According to PET-OMat-S (machine-learned potential), Cd<sub>5</sub>S<sub>2</sub>Se<sub>3</sub> in R3m, no. 160 has a volume of the conventional unit cell (hexagonal axes) of 850.7 Å³ and a number of formula units Z of 3.